Simulation summary

NaGaSi3As2 (#160) by r²SCAN => bulk elastic modulus 51 GPa
Mg4Sb2N (#139) by PET-OMat-S (machine-learned potential) => bulk elastic modulus 65 GPa
ZrMn6Ga2Sn4 (#191) by r²SCAN => bulk elastic modulus 80 GPa
CuMn2Te4 (#227) by r²SCAN => bulk elastic modulus 54 GPa
cesium enneachlorodithallate(III) (#167) by r2SCAN+rVV10 => bulk elastic modulus 18 GPa
Er2RhGa3 (Cm) by r2SCAN+rVV10 => bulk elastic modulus 103 GPa
Ni2Si3P3 (#148) by r²SCAN => bulk elastic modulus 131 GPa
magnesite (magnesium carbonate) by SCAN, Reuss's bound, as under hydrostatic pressure => bulk elastic modulus 119 GPa [expt.: bulk modulus 117 GPa]